First-principles data

| formula | symmetry | method | remark | result |
|---|---|---|---|---|
| BrI | F-43m | r2SCAN+D3(BJ) | - | conventional cell volume (8 atoms) 396.8 Å³; volume per atom 49.60 Å³ |
| Pt2Cu3Zn | P21/m | r2SCAN | - | conventional cell volume 157.4 Å³; number of formula units Z 2 |
| NaLiTiO3 | C2/c | r2SCAN | - | conventional cell volume 270.5 Å³; number of atoms in the cell 24 |
| Na2CoSiO4 | Pc | r2SCAN+U | - | conventional cell volume (16 atoms) 201.6 Å³ |
| Ta5CoRu5Pt | Imm2 | PBEsol | - | conventional cell volume (Z = 2) 360.0 Å³ |
| Hf2ZrTe4SSe | Cm | r2SCAN+D3(BJ) | - | conventional cell volume (18 atoms) 518.0 Å³; volume per atom 28.78 Å³ |
| VAlBi | P3112 | vdW-DF-cx | - | conventional cell volume 167.0 Å³; number of formula units Z 3 |
| Rb2NaInI4 | P2/m | PET-OMAD-S+D3(BJ) (machine-learned potential) | - | conventional cell volume 315.0 Å³; number of formula units Z 1 |
| rocksalt tin arsenide | - | PBEsol | - | conventional cell volume (Z = 4) 186.5 Å³ |
| Ba2STe | P4/mmm | r2SCAN+rVV10 | - | conventional cell volume 153.3 Å³; number of formula units Z 1 |
| NbGa2 | Pnma | r2SCAN | - | conventional cell volume 192.7 Å³; number of atoms in the cell 12 |
| CaPtIn4 | Cmcm | PBE | - | conventional cell volume 585.6 Å³; number of atoms in the cell 24 |
| Fe4IrCoGe2 | P-4m2 | PBEsol | - | conventional cell volume 94.77 Å³; number of atoms in the cell 8; volume per atom 11.85 Å³ |
| Ge2N2O | Cmc21 | PBEsol | - | conventional cell volume (20 atoms) 277.2 Å³ |
| LuScMg4Rh4 | Amm2 | r2SCAN | - | conventional cell volume (20 atoms) 355.8 Å³ |
| La2BiSbO8 | I-4 | PBEsol | - | conventional cell volume 345.3 Å³; number of formula units Z 2 |
| Sn3O5Te | P21 | r2SCAN+rVV10 | - | conventional cell volume (Z = 8) 1163 Å³; volume per atom 16.15 Å³ |
| BaSr2Fe2N4 | Immm | r2SCAN | - | conventional cell volume 337.1 Å³; number of atoms in the cell 18; volume per atom 18.73 Å³ |
| Si2SBr2 | C2/m | r2SCAN+rVV10 | - | conventional cell volume 568.0 Å³; number of formula units Z 4 |
| Ta3Ir6CuAu2 | Immm | r2SCAN | - | conventional cell volume (24 atoms) 365.5 Å³ |
| CaSc2FeSe6 | R-3 | r2SCAN | - | conventional cell volume (hexagonal axes, 30 atoms) 739.6 Å³ |
| Bi2TeSeS | R3m | r2SCAN+rVV10 | - | conventional cell volume (hexagonal axes, 15 atoms) 447.8 Å³ |
| Au5Al | Cmmm | PBEsol | - | conventional cell volume 199.5 Å³; number of formula units Z 2; volume per atom 16.63 Å³ |
| RbCdFe2Cl8 | C2/m | r2SCAN+U+rVV10 | - | conventional cell volume (24 atoms) 667.0 Å³ |
| K3ZrSeBrF4 | I4mm | SCAN | - | conventional cell volume (Z = 2) 488.4 Å³ |
| Nb2VSe4Te2 | P3m1 | rev-vdW-DF2 | - | conventional cell volume (9 atoms) 212.8 Å³ |
| Ca3Mg4Ga4 | Immm | r2SCAN | - | conventional cell volume (Z = 2) 517.4 Å³; volume per atom 23.52 Å³ |
| InGaPSb | Pmm2 | PW91 | - | conventional cell volume 114.4 Å³; number of formula units Z 1 |
| YAl3B2N6 | P3m1 | PET-MAD-S 1.6 (machine-learned potential) | doubtful: it relaxed to a cell whose proportions differ from the given one's by over 8% | conventional cell volume (Z = 1) 131.7 Å³; volume per atom 10.97 Å³ |
| VWTa2C4 | R-3m | OFR2 | - | conventional cell volume (hexagonal axes) 249.8 Å³; number of formula units Z 3 |
| Th2Cu | I4/mcm | MACE-MPA-0 (machine-learned potential) | - | conventional cell volume 312.7 Å³; number of atoms in the cell 12 |
| Ta2VC3 | P-3m1 | PBE | - | conventional cell volume (6 atoms) 63.24 Å³; volume per atom 10.54 Å³ |